According to DFT (r2SCAN), Be3TaN3 (space group P-6m2, #187) has a cell volume of 55.79 Å³ and a number of atoms in the cell of 7.
At the hybrid DFT (HSE06) level, Zn2Si2AsP3 (space group C2) shows a cell volume of 315.0 Å³ and a number of atoms in the cell of 16.
At the PET-OMat-S (machine-learned potential) level, Sn4CGe3 (space group P3m1, #156) shows a cell volume of 211.5 Å³ and a number of atoms in the cell of 8.
At the vdW-DF3-opt2 level, VRh2Ir (space group Ama2, #40) shows a cell volume (16 atoms) of 217.5 Å³.
According to DFT (r2SCAN), Ta2MoSi2 (space group P4/mbm, #127) has a cell volume of 151.8 Å³ and a number of formula units Z of 2.
At the MS1 level, BaCaMg (space group I4mm, #107) shows a cell volume (Z = 2) of 256.5 Å³.
According to r2SCAN+rVV10, YSeH (space group P-6m2, #187) has a cell volume of 49.55 Å³ and a number of formula units Z of 1.
At the vdW-DF-cx level, thorium tritelluride (space group P21/m, #11) shows a cell volume (Z = 2) of 274.0 Å³.
At the r2SCAN+rVV10 level, NaNCO (space group Cm) shows a cell volume (Z = 8) of 428.4 Å³.
At the DFT (PBE) level, ordered Hf0.5Ti0.5O2 (space group I-4m2, #119) shows a cell volume (12 atoms) of 155.2 Å³.
According to r2SCAN+rVV10, Ba2H2Te (space group I4/mmm) has a cell volume of 264.4 Å³ and a number of atoms in the cell of 10.
According to HISS, scheelite-type SrZnF4 has a cell volume (Z = 4) of 347.4 Å³.
At the DFT (r2SCAN) level, KHf2O3F3 (space group P-6) shows a cell volume (9 atoms) of 101.8 Å³ and a volume per atom of 11.31 Å³.
According to hybrid DFT (HSE06), Mg3Sc3Au2 (space group P-62m, #189) has a cell volume of 173.0 Å³ and a number of atoms in the cell of 8.
According to DFT (PBEsol), Y3Ga2SnGe (space group Cm, #8) has a cell volume (Z = 2) of 317.1 Å³.
At the DFT (r2SCAN) level, Cs2B4O5(OH)4·H2O (space group P-1, #2) shows a cell volume of 518.3 Å³ and a number of atoms in the cell of 44.
According to DFT (PBEsol), TiPdPb (space group Pnma, #62) has a cell volume of 963.4 Å³ and a number of atoms in the cell of 48.
At the DFT (r2SCAN) level, Mn13Co2 (space group C2/m, #12) (remark: doubtful) shows a cell volume (Z = 2) of 407.3 Å³.
At the PET-OMat-S (machine-learned potential) level, copper selenate (space group Cmcm, #63) shows a cell volume (Z = 4) of 304.8 Å³ and a volume per atom of 12.70 Å³.
According to MACE-MPA-0 (machine-learned potential), BaAl2PbO6 (space group R32, #155) has a cell volume (hexagonal axes, 30 atoms) of 350.5 Å³ and a volume per atom of 11.68 Å³.
According to r2SCAN+SOC, Sc2Pd2AgAu (space group Amm2, #38) has a cell volume of 210.5 Å³ and a number of formula units Z of 2.
According to DFT (PBEsol), Sr2Pd3AgBi4 (space group P-4m2, #115) has a cell volume of 254.5 Å³ and a number of atoms in the cell of 10.
According to HSE03, tantalum monosulfide (space group I41md, #109) has a cell volume (8 atoms) of 121.2 Å³.
According to DFT (r2SCAN), rock-salt calcium selenide has a cell volume of 209.6 Å³ and a number of formula units Z of 4.
At the rev-vdW-DF2 level, PbSnO2 (space group P4mm, #99) shows a cell volume (Z = 1) of 75.89 Å³ and a volume per atom of 18.97 Å³.
According to vdW-DF2, NaCl-type rubidium hydride has a cell volume (8 atoms) of 219.8 Å³.
At the PBE0-1/3+SOC level, Ag2GeS2Te (space group Imm2) shows a cell volume of 304.9 Å³ and a number of formula units Z of 2.
According to DFT (r2SCAN), Ni3AgCu2Sn2 (space group R3m) has a cell volume (hexagonal axes, 24 atoms) of 335.4 Å³.
At the DFT (PBEsol) level, BeCdHgZnS4 (space group Pm) shows a cell volume of 163.2 Å³ and a number of atoms in the cell of 8.
At the DFT (r2SCAN) level, CdInSbTe (space group R3m, #160) shows a cell volume (hexagonal axes, 12 atoms) of 423.5 Å³ and a volume per atom of 35.29 Å³.
According to DFT (r2SCAN), ordered NaTa0.5Nb0.5O2 (space group Pm, #6) has a cell volume (8 atoms) of 89.12 Å³.
At the hybrid DFT (HSE06) level, BaTaO3 (space group Pm-3m, #221) shows a cell volume of 67.99 Å³ and a number of formula units Z of 1.